Simulation summary

The (110) surface of Cu9Fe9S16 (P-42m) (ending in Cu2Fe2S4 over Cu3Fe3S4) was studied in DFT (r2SCAN), where its WF equals 5.41 eV.
Within r²SCAN+rVV10, PdHg2(010) surface (#65) is found to have a WF of 4.23 eV.
Within DFT (r2SCAN), BaZnSn(10-10) surface (#194) (top layer Zn (out of ZnSn), then Sn (out of ZnSn) and 2 Ba) is found to have a WF of 3.21 eV.
Within DFT (PBEsol), B11 TiAg(101) surface (#129) (5.4 Å film) is found to have a WF of 4.03 eV.
Within DFT (r2SCAN), the (001) surface of Sc3FeC4 (Immm) (ending in Sc over 2 C) is found to have a WF of 2.35 eV.
Within DFT (r2SCAN), Ca2Rh4ZnGa3(101) surface (#115) (top layer 0.5 Ca (out of 2 Ca), then RhZn) is found to have a WF of 3.77 eV.
The (010) surface of Ag3SeF2 (Immm) was studied in r²SCAN+rVV10, where its WF equals 5.37 eV.
Co6Sn2B(110) surface (#225) was studied in DFT (r2SCAN), where its WF equals 4.28 eV.
KPtGa6(101) surface (#129) was studied in DFT (r2SCAN), where its WF equals 3.87 eV.
ScNb2Al4(110) surface (#139) (top layer Al, then 2 Nb) was studied in DFT (r2SCAN), where its WF equals 4.62 eV.
Within DFT (PBEsol), the (10-10) surface of Y3NiZn2Al3 (P-62m) (6.0 Å film) is found to have a WF of 3.03 eV.
Within DFT (r2SCAN), VCoB3(170) surface (#63) (no spin) is found to have a WF of 4.87 eV.
Within DFT (r2SCAN), FePd3(001) surface (#139) (top layer FePd, then 2 Pd) is found to have a WF of 4.60 eV.
The (10-1) surface of Na2Hf3Te6 (C2/m) was studied in r²SCAN+rVV10, where its WF equals 3.86 eV.
L21 AgAuZn2(100) surface was studied in DFT (r2SCAN), where its WF equals 4.25 eV.
Within DFT (r2SCAN), Y2Mg3Ag2(010) surface (#12) (top layer Y2Mg3Ag2, then Y2Mg3Ag2) is found to have a WF of 3.58 eV.